Computed values

D03 Fe3Ga (Fm-3m)
functional: GGA-PBE
total spin moment: 6.13 μB per formula unit

In$_{3}$AsS$_{2}$ (No. 71)
functional: r²SCAN
total spin moment: 0.00 μB per formula unit